Calculated properties

Formula; Symmetry; Functional; Result
CaZn2(AsO4)2·4H2O; Pc; r2SCAN; "c-axis hole effective mass 12 mₑ; hole effective mass along b 46 mₑ"
Fm-3m CdO(100) on P4mm BaTiO3(110); -; r2SCAN+rVV10 with HSE06 band edges; "valence-band edge of the film above that of the substrate 0.176 eV; conduction-band edge of the film above that of the substrate -2.23 eV"